| Formula | Space group | Case | Functional | Remark | Result | experimental value |
|---|---|---|---|---|---|---|
| C10H12O8 | No. 2 | P = 3 GPa | MGGAC | - | hole effective mass (harmonic mean over directions) 3.945 m0 | - |
| SrNi(SeO4)2 | No. 148 | - | HSE06 | - | ε_inf 3.14; index of refraction 1.77; linear birefringence 0.049; below-bandgap Fresnel reflectance 0.077; electronic polarizability volume 15.1 Å³ per formula unit | - |
| Nb4W5Mo | No. 123 | - | r2SCAN | - | mean net atomic charge of Nb from Bader analysis 0.70 e; mean net atomic charge of W from Bader analysis -0.57 e; mean net atomic charge of Mo from Bader analysis 0.05 e | - |
| SrAl2B28 | P1 | - | r2SCAN | - | average Bader volume of Sr 14.4 Å^3; average Bader volume of Al 4.3 Å^3; average Bader volume of B 8.2 Å^3 | - |
| Ga4Al2N3AsP2 | R3 | +2.4% biaxial strain in the (0001) plane | r2SCAN | - | calculated energy gap 0.00 eV | - |
| film of trigonal Si3N4(10-10) on cubic SrN2O6(110) | - | - | r2SCAN+rVV10 with HSE06 band edges | - | valence band discontinuity ΔEv (positive if higher in Si3N4) 2.55 eV; conduction band discontinuity ΔEc (positive if higher in Si3N4) 2.92 eV | - |
| Co4AgAl5 | No. 123 | Au at the Ag position (Au_{Ag}), 1 out of 4 | MACE-MPA-0 (machine-learned potential) | - | ΔE_sub -0.49 eV | - |
| C10H10O2S2 | No. 15 | - | r2SCAN+rVV10 | - | energy separation between the two highest valence bands 0.00 eV | - |
| SrO | P63mc | on the lattice of BaO | PBEsol | - | minimum optical phonon frequency ω_min at the Γ point (imaginary modes negative) 61.46 cm-1; mean clamped-ion dielectric constant 3.470; n_avg (long-wavelength limit, mean over directions) 1.863; Δn (ne − no) 0.082 | unstrained SrO (Fm-3m): refractive index 1.87 (at 589.3 nm, 293 K); unstrained SrO (rocksalt, Fm-3m): electronic permittivity 3.46 |
| La2CoAlO6 | No. 148 | - | r2SCAN+U | - | max. polar LO freq. 719 cm-1 | - |
| Ca2Al2Sn2O9 | No. 60 | - | r2SCAN | - | Vzz(Ca) -1.25 ×10²¹ V/m²; asymmetry parameter η of the Ca EFG tensor 0.64; magnitude of CQ(Ca) 1.24 MHz; position of the highest-frequency peak in the calcium NQR spectrum 0.254 MHz; Vzz(Al) -0.98 ×10²¹ V/m²; asymmetry parameter η of the Al EFG tensor 0.54 | - |
| Pb7V4O8F18 | No. 14 | - | HSE06 | - | calculated lowest direct bandgap 3.73 eV; calculated band gap with SOC 3.68 eV; calculated lowest direct bandgap including spin-orbit interaction 3.71 eV | - |
| hexagonal tungsten bronze-type AlF3 | - | Ti at the Al position (Ti_{Al}), Wyckoff position 8d at (0.25, 0.25, 0) | r2SCAN with HSE06 band edges | - | emission FWHM at 300 K for hole capture in charge state 0 0.90 eV | - |
| LaMg2Ni9 | No. 166 | - | r2SCAN | - | bulk modulus B0 140 GPa | - |
| Hg2Zn5S5Se2 | No. 160 | -0.8% isotropic strain within the (0001) plane | HSE06 | - | calculated lowest direct band-gap energy E_dir 1.709 eV; strain energy 1.239 meV per atom; average of the two in-plane principal stresses (tension taken as positive) -0.989 GPa | - |
| Na3VBr6 | C2 | (100) surface, 10.1 Å film | HSE06 | doubtful: this k-mesh is coarse for a metal | surface IP 7.23 eV | - |